DFT results

intermetallic V2Ir3Ga (space group P4/mmm, #123); r2SCAN meta-GGA; unit cell volume: 82.32 Å³; number of formula units Z: 1
intermetallic VSn2 (space group Fddd, #70); BEEF-vdW; unit cell volume: 994.6 Å³; number of formula units Z: 16
intermetallic LiCo3Rh4 (space group P4/mmm, #123); r2SCAN meta-GGA; unit cell volume: 102.1 Å³; number of atoms in the cell: 8; volume per atom: 12.76 Å³
intermetallic Ti2Mo (space group I4/mmm, #139); r2SCAN meta-GGA; unit cell volume (Z = 2): 99.12 Å³
mercury gallium sulfide HgGa2S4 (space group Fmm2, #42); PET-MAD-S 1.6+D3(BJ) (machine-learned potential); unit cell volume (Z = 4): 618.1 Å³
tantalum niobium carbide Ta2Nb3C5 (space group C2/m, #12); r2SCAN meta-GGA; unit cell volume: 224.0 Å³; number of formula units Z: 2
intermetallic MnPd14In (space group P4/mmm, #123); r2SCAN meta-GGA; unit cell volume: 242.9 Å³; number of formula units Z: 1
lithium lead oxide Li2PbO3 (space group C2/c, #15); HSE06 hybrid DFT; unit cell volume (Z = 4): 254.9 Å³; volume per atom: 10.62 Å³